{"formula": "hexagonal Sc3PtIn3Ge2", "sg": "No. 189", "xc": "DFT-r2SCAN", "plasma frequency [eV]": 3.09, "vF,rms [×10⁵ m/s]": 3.45, "figure of merit ρ0λ [×10⁻¹⁶ Ω m²]": 19.8, "lowest plasma frequency ωp [eV]": 2.66, "max. plasma freq. [eV]": 3.28, "ρλ product along the best axis [×10⁻¹⁶ Ω m²]": 18.0}
{"formula": "monoclinic PtNb2S6", "sg": "No. 12", "case": "at a pressure of 2 GPa", "xc": "optPBE-vdW", "theoretical E_gap [eV]": 0.00}
{"formula": "rhombohedral Ag3CuSe2", "sg": "No. 155", "case": "(11-20) in-plane biaxial strain of -1.5%, no out-of-plane cell relaxation", "xc": "DFT-HSE06", "theoretical E_gap [eV]": 0.47}
{"formula": "cubic La6Sb4O12Se3", "sg": "No. 227", "case": "at a temperature of 300 K", "xc": "DFT-r2SCAN", "cubic anharmonic force as a percentage of the harmonic force at classical thermal displacements": 16, "four-phonon percentage of the total scattering rate of heat-carrying phonons": 13, "percentage of κ_lat carried by phonon coherences": 29}
{"formula": "orthorhombic ZnTe (zinc telluride)", "sg": "No. 59", "xc": "r²SCAN+rVV10", "electron effective mass [m_0]": 0.32, "observed": "ZnTe (F-43m): electron mass 0.12 m_e (average weighted mass)"}
{"formula": "orthorhombic AgOF", "sg": "No. 71", "xc": "r²SCAN+rVV10", "E_f [eV atom⁻¹]": -0.76}
{"formula": "hexagonal IrNb3S6", "sg": "No. 182", "xc": "DFT-r2SCAN", "iridium 5d occupation number per atom": 7.6, "centroid of the occupied Ir 5d PDOS (EF = 0) [eV]": -3.87, "niobium 4d occupation number per atom": 4.2, "centroid of the occupied Nb 4d PDOS (EF = 0) [eV]": -3.67, "sulfur 3p occupation number per atom": 4.4, "centroid of the occupied S 3p PDOS (EF = 0) [eV]": -4.74}
{"formula": "GaCr4S8", "sg": "F-43m", "xc": "DFT-r2SCAN", "E_f [eV atom⁻¹]": -0.95}
{"formula": "Ag3NbSe2S2", "sg": "Cmm2", "case": "N on S's site, in the growth that favours it most", "xc": "r²SCAN+rVV10 with HSE06 band edges", "remark": "further charges may be stable", "formation energy ΔEf with the Fermi level at the center of the bandgap [eV]": 2.82}
{"formula": "orthorhombic Tl2Cu2S3", "sg": "No. 62", "xc": "DFT-r2SCAN", "thallium 6s occupation number per atom": 1.6, "centroid of the occupied Tl 6s PDOS (E_VBM = 0) [eV]": -5.72, "thallium 6p occupation number per atom": 1.2, "copper 3d occupation number per atom": 9.7, "centroid of the occupied Cu 3d PDOS (E_VBM = 0) [eV]": -2.12, "sulfur 3p occupation number per atom": 4.7}
{"formula": "orthorhombic Ta2NbSi", "sg": "No. 40", "xc": "PET-MAD-S 1.6 (machine-learned potential)", "V/N [Å³/atom]": 16.7}
{"formula": "Li2GeVO5", "sg": "P4/nmm", "xc": "r²SCAN+U", "Pugh ratio (K/G)": 1.84, "speed of longitudinal sound waves [km/s]": 6.88, "transverse wave speed cT [km/s]": 3.86, "vm [km/s]": 4.29, "Debye temperature θD [K]": 582, "minimal lattice thermal conductivity (k_min) [W m⁻¹ K⁻¹]": 1.7}
{"formula": "CsCaCo2Cl8", "sg": "P-1", "xc": "r²SCAN+U+rVV10", "shortest Co–Cl distance [Å]": 2.20, "shortest Ca–Cl distance [Å]": 2.72, "shortest Cs–Cl distance [Å]": 3.61}
{"formula": "rhombohedral K2PtNp3O12", "sg": "No. 166", "xc": "r²SCAN+U", "net magnetic moment μ [Bohr magnetons per atom]": 0.06}
{"formula": "GaAlSb (88.9% Ga)", "sg": "No. 216", "case": "random alloy", "xc": "r²SCAN+rVV10", "V/N [Å³/atom]": 28.5}
{"formula": "cubic Ca3Ag8", "sg": "No. 229", "xc": "DFT-r2SCAN", "number of interstitial electrons per formula unit": 0.34}